First-principles data

r2SCAN+rVV10 predicts that C32H30O8S2 (P-1) has an average Bader volume per C atom of 9.7 Å^3, an average Bader volume per H atom of 5.7 Å^3, an average Bader volume per O atom of 16.9 Å^3 and an average Bader volume per S atom of 22.8 Å^3.
DFT (r2SCAN) gives CrRuAs (P-62m) an average Bader volume per Cr atom of 11.1 Å^3, an average Bader volume per Ru atom of 16.5 Å^3 and an average Bader volume per As atom of 16.6 Å^3.
r2SCAN+rVV10 gives C21H14N2OS (P-1) an average Bader volume per C atom of 10.6 Å^3, an average Bader volume per H atom of 6.6 Å^3, an average Bader volume per O atom of 19.2 Å^3, an average Bader volume per N atom of 12.9 Å^3 and an average Bader volume per S atom of 26.0 Å^3.
r2SCAN+U gives Sr2LaMn2O7 (I4mm) an average Bader volume per Sr atom of 15.5 Å^3, an average Bader volume per La atom of 18.2 Å^3, an average Bader volume per Mn atom of 6.9 Å^3 and an average Bader volume per O atom of 12.5 Å^3.
DFT (r2SCAN) gives Rb2KZnF6 (I4/m) an average Bader volume per Rb atom of 26.1 Å^3, an average Bader volume per K atom of 17.3 Å^3, an average Bader volume per Zn atom of 7.3 Å^3 and an average Bader volume per F atom of 15.7 Å^3.
DFT (r2SCAN) gives Yb2GaPO6 (I4/m) an average Bader volume per Yb atom of 13.1 Å^3, an average Bader volume per Ga atom of 7.1 Å^3, an average Bader volume per P atom of 3.0 Å^3 and an average Bader volume per O atom of 10.9 Å^3.
DFT (r2SCAN) predicts that Zr2SeS2 (C2/c) has an average Bader volume per Zr atom of 13.5 Å^3, an average Bader volume per Se atom of 28.6 Å^3 and an average Bader volume per S atom of 25.3 Å^3.
DFT (r2SCAN) gives Pd2Al3 (I4/mmm) an average Bader volume per Pd atom of 23.5 Å^3 and an average Bader volume per Al atom of 8.6 Å^3.
DFT (r2SCAN) predicts that LaRhAu (P2_1/c) has an average Bader volume per La atom of 21.3 Å^3, an average Bader volume per Rh atom of 21.1 Å^3 and an average Bader volume per Au atom of 23.5 Å^3.
DFT (r2SCAN) predicts that Ca2MnPd4As3 (P-4m2) has an average Bader volume per Ca atom of 13.8 Å^3, an average Bader volume per Mn atom of 13.9 Å^3, an average Bader volume per Pd atom of 20.8 Å^3 and an average Bader volume per As atom of 21.2 Å^3.
DFT (r2SCAN) predicts that Hf2AgZn6 (P6/mmm) has an average Bader volume per Hf atom of 15.5 Å^3, an average Bader volume per Ag atom of 18.2 Å^3 and an average Bader volume per Zn atom of 16.1 Å^3.
r2SCAN+U predicts that Mn3PaO6 (P1) has an average Bader volume per Mn atom of 9.6 Å^3, an average Bader volume per Pa atom of 15.9 Å^3 and an average Bader volume per O atom of 13.2 Å^3.
DFT (r2SCAN) predicts that Hf3VIr12 (P4/mmm) has an average Bader volume per Hf atom of 10.8 Å^3, an average Bader volume per V atom of 8.5 Å^3 and an average Bader volume per Ir atom of 16.5 Å^3.
DFT (r2SCAN) gives La3Cu3Zn8 (Immm) an average Bader volume per La atom of 22.3 Å^3, an average Bader volume per Cu atom of 16.3 Å^3 and an average Bader volume per Zn atom of 18.0 Å^3.
DFT (r2SCAN) gives Sr2C3 (Fdd2) an average Bader volume per Sr atom of 19.7 Å^3 and an average Bader volume per C atom of 18.3 Å^3.
r2SCAN+rVV10 gives C15H15N3O5S (P-1) an average Bader volume per C atom of 9.8 Å^3, an average Bader volume per H atom of 5.5 Å^3, an average Bader volume per O atom of 16.8 Å^3, an average Bader volume per N atom of 14.0 Å^3 and an average Bader volume per S atom of 5.1 Å^3.
r2SCAN+rVV10 gives Ba2Ce3Se8 (C2/m) an average Bader volume per Ba atom of 30.0 Å^3, an average Bader volume per Ce atom of 19.7 Å^3 and an average Bader volume per Se atom of 40.8 Å^3.
r2SCAN+rVV10 predicts that Y3AuTe2 (Fddd) has an average Bader volume per Y atom of 16.6 Å^3, an average Bader volume per Au atom of 38.1 Å^3 and an average Bader volume per Te atom of 40.5 Å^3.
DFT (r2SCAN) predicts that MgAu4 (I4/m) has an average Bader volume per Mg atom of 5.6 Å^3 and an average Bader volume per Au atom of 20.3 Å^3.
DFT (r2SCAN) gives Gd3Pt2Tl3 (P-62m) an average Bader volume per Gd atom of 17.8 Å^3, an average Bader volume per Pt atom of 26.8 Å^3 and an average Bader volume per Tl atom of 29.1 Å^3.
r2SCAN+rVV10 gives C11H15FN2O5 (C2) an average Bader volume per C atom of 7.3 Å^3, an average Bader volume per H atom of 5.9 Å^3, an average Bader volume per O atom of 15.7 Å^3, an average Bader volume per N atom of 12.6 Å^3 and an average Bader volume per F atom of 16.5 Å^3.
DFT (r2SCAN) gives CoNiAs2 (P-3m1) an average Bader volume per Co atom of 10.6 Å^3, an average Bader volume per Ni atom of 10.9 Å^3 and an average Bader volume per As atom of 16.8 Å^3.
DFT (r2SCAN) gives WRh3Ir2 (Pmmn) an average Bader volume per W atom of 12.5 Å^3, an average Bader volume per Rh atom of 13.7 Å^3 and an average Bader volume per Ir atom of 15.6 Å^3.
DFT (r2SCAN) predicts that weberite-type La3NbO7 (Pnma) has an average Bader volume per La atom of 18.6 Å^3, an average Bader volume per Nb atom of 9.0 Å^3 and an average Bader volume per O atom of 14.6 Å^3.